crystal, space group, theory, electron band mass [m_e]
FrRhH4, No. 15, r2SCAN, 0.57